Simulation summary

GGA-PBEsol predicts that In2Ga3As4Sb (R3m, No. 160) has a lowest optical phonon at the zone centre (negative if imaginary) of 32.59 cm⁻¹. r2SCAN meta-GGA gives Zr2MnRh (P4/mmm, No. 123) a field gradient Vzz (Zr) of -2.53 ×10²¹ V/m², a field gradient's asymmetry (Zr) of 0.03, a quadrupole coupling size (Zr) of 10.8 MHz, a highest NQR line (Zr) of 3.23 MHz, a field gradient Vzz (Mn) of -0.21 ×10²¹ V/m² and a field gradient's asymmetry (Mn) of 0.00. r2SCAN meta-GGA gives ZrCo2Si2 (I4/mmm) a highest phonon frequency of 510 cm-1, a mean phonon frequency of 282 cm-1, a Debye temperature of the mean phonon frequency of 541 K, a widest phonon gap of 79 cm-1, a zero point energy of 52.5 meV/atom and an isochoric specific heat at 298 K of 0.397 J/(g K). DFT-LDA predicts that Bi3SbTe6 (Pm) has an energy of mixing from Sb2Te3 and Bi2Te3 in the R-3m structure of 1.633 meV/atom.